DFT results

- 1L-PtTe2 contacted by Ir(100): r2SCAN+rVV10 (remark: the sheet didn't stay whole) unrelaxed work of separation 2.21 J/m², spacing 2.36 Å, work function of the contact 5.75 eV, change of vacuum level on adding the sheet -1.00 eV
- PtSbSn (P2/m): DFT (r2SCAN) (remark: metallic, and in good metals electrons carry most of the heat) bulk over shear modulus 2.85, longitudinal sound speed 3.83 km/s, transverse sound speed 1.88 km/s, mean sound speed 2.11 km/s, Debye temperature 218 K, minimum lattice thermal conductivity 0.51 W/(m K)
- Ca2HfO4 (Pbca), calculated at 600 K: DFT (r2SCAN) lattice thermal conductivity within one 100 nm grain (a) 2.6 W/(m K), lattice thermal conductivity within one 100 nm grain (b) 2.4 W/(m K), lattice thermal conductivity within one 100 nm grain (c) 2.2 W/(m K)
- Ga3P3S3Tl2 (Pm), using the Tl2In3P3S3 cell parameters: DFT (PBEsol) calculated band gap 0.2 eV
- Rh5Zn (C2/m): DFT (r2SCAN) elastic constant (C46) -30.2 GPa
- Pb0.486Sr0.514Te (Fm-3m), configurationally random alloy: r2SCAN+rVV10 mean nearest neighbour distances (Pb–Te) 3.28 Å, mean nearest neighbour distances (Sr–Te) 3.31 Å
- InTa3 (P4/mmm): DFT (r2SCAN) mean interband ε2 from 800 to 2500 nm 29
- O6TeW (R-3), (01-12) facet, top layer half a plane of O, then 2 O and WTe: DFT (r2SCAN) surface energy 1.0 J/m2